Calculated properties

HfZrO2Se2 (R3m) by an independent-particle absorption spectrum (r2SCAN, shifted to HSE06's gap) => 589 nm birefringence 0.319, n(589 nm) 2.86, calculated absorption onset offset E_onset − Eg 0.27 eV
Cd in 1000 nm of Ga15In21N36, doped to 1e17 cm⁻³ by VASP (PBE+U) => power conversion efficiency (PCE) 23.9 %
hexagonal lutetium sesquioxide by PBE => Voigt–Reuss–Hill shear modulus 43.64 GPa, E_Hill 119.7 GPa, second-order elastic constant C11 267.5 GPa, second-order elastic constant C12 150.8 GPa, second-order elastic constant C13 102.3 GPa [experiment: Lu2O3 (Ia-3): Young's modulus = 178 GPa (ceramic); Lu2O3 (Mn2O3 type, Ia-3): shear modulus = 69.31 GPa (polycrystal, 293 K, 96% dense, resonance)]
zirconium selenite (P-3, trigonal), window: 700 1400 by r2SCAN => phonon frequency ω of the strongest Raman-active mode with 700 < ω < 1400 cm⁻¹ 714 cm⁻¹, Raman scattering efficiency of the strongest peak in the 700–1400 cm⁻¹ range 623.3 10⁻⁹ per cm and steradian, total Raman scattering efficiency in the 700–1400 cm⁻¹ range (excluding LO modes) 736.4 10⁻⁹ per cm and steradian, area fraction of the most intense Raman band in the 700–1400 cm⁻¹ range among all bands above 50 cm⁻¹ (excluding longitudinal modes) 41 %, highest Γ-point phonon frequency without LO–TO splitting 943 cm⁻¹
KRh2P2 (I4/mmm) by PET-OMAD-S (machine-learned potential) => Voigt–Reuss–Hill shear modulus 36.87 GPa, E_Hill 90.36 GPa, second-order elastic constant C11 147.5 GPa, second-order elastic constant C12 70.46 GPa, second-order elastic constant C13 23.76 GPa, second-order elastic constant C33 51.99 GPa
Ca2FeNbO6 (R3, rhombohedral) by r2SCAN+U => ΔEf -2.92 eV/atom
CsPt2P2 (I4/mmm, tetragonal) by r2SCAN+rVV10 => density ρ 8.14 g/cc, atomization energy per atom 4.57 eV/atom, density of states at the Fermi energy 0.41 per eV per atom
hexagonal ReB2 (P63/mmc) by r2SCAN => unit-cell parameter a 2.904 Å, cell parameter along the c axis 7.457 Å, density ρ 12.68 g/cc, average nearest-neighbour interatomic distance 1.956 Å [experiment: a = 2.9, c = 7.478 Å (hexagonal, powder), density = 12.7 g/cm³]
tetragonal zirconium(IV) oxide, uniaxial strain ∥ [110]: +3.6%, transverse dimensions constant by HSE06 => calculated direct gap Eg,dir 5.472 eV [experiment: ZrO2 (tetragonal, P42/nmc): smallest direct gap = 5.87 eV (film, nanostructure, 5 nm layers in Al2O3 nanolaminate, Al2O3 absorption subtracted, optical transmission and reflection)]
K2BaTiS4 (I-42m) by HSE06 => calculated Eg 2.95 eV
RuSb (Pnma, orthorhombic) by r2SCAN => r2SCAN plasma frequency 3.84 eV, ρ(300 K) for 8 nm × 8 nm wire from r2SCAN 39.7 μΩ-cm, phonon-limited resistivity at 77 K from the Ziman formula (r2SCAN) 10.32 μΩ-cm, r2SCAN phonon-limited TCR at room temperature 0.349 % per K, Drude relaxation time at room temperature (r2SCAN) 6.3 fs, electrical resistivity anisotropy ratio (max/min) 2.87
ScCo5 (F-43m, cubic), double counting: fixed, kelvin: 600 by PBEsol+DMFT at 600 K with a fixed double counting => DMFT magnetic-ion character of the band-edge states (lesser of the two edge values, 0 if there is no gap or a broad band defines it) 0.0 %
Ta2PdSi (I4/mcm, tetragonal) by PBE => density ρ 12.73 g/cc, formation energy with respect to competing phases 214 meV/atom, atomization energy per atom 6.49 eV/atom, density of states at the Fermi energy 0.86 per eV per atom
Mn4Ni3Cu3Ge2 (P-6m2, hexagonal) by r2SCAN => volume per atom 12.9 Å3/atom
CoTcO3 (C2/c, monoclinic) by r2SCAN => maximum local magnetic moment 2.39 μB, magnetization 0.00 T
TiGa2 (P6/mmm) by PBEsol (remark: without LO-TO splitting) => top zone-centre optical mode 237 cm⁻¹
KLiTe (P6_3/mmc, hexagonal) by PBE => magnetic moment 0.00 μB per atom
elpasolite K2NaScF6 by PBEsol => B0 44 GPa
SrMnOS (P6_3mc, hexagonal) by r2SCAN => E(trial's own order) − E(lowest order found, collinear or not) 12.0 meV per magnetic atom, noncollinear stabilization energy with the crystal structure held fixed 11.4 meV per magnetic atom, relative spin angle θ for the closest neighbors that are not collinear 120 °, noncollinear stabilization energy relative to the most stable collinear configuration 10.3 meV per magnetic atom, energy gain of noncoplanar order over the lowest coplanar or collinear state 0.0 meV per magnetic atom, energy gain of the most stable spin configuration, collinear or otherwise, over ferromagnetic alignment 109 meV per magnetic atom
KCuAsO4 (Cc, monoclinic), element: K by r2SCAN => energy above hull (E_hull) of the K-free host framework 117 meV/atom
boron monophosphide (P6_3/mmc, hexagonal), nanosheet, N = 3 layers by LDA => cleavage energy Ecl 0.17 J/m^2
Ti3Nb3Sn2 (R32, rhombohedral) by PBE => ΔEf -0.24 eV/atom
Li2ThTe3 (C2/m, monoclinic), H_i defect by the study of a defect (r2SCAN+rVV10, against HSE06's band edges) => mid-gap defect formation energy in the most favourable chemical-potential limit 1.31 eV
vacancy-ordered double perovskite cesium hexaiodotellurate(IV) by HSEsol => magnetic moment 0.00 μB per atom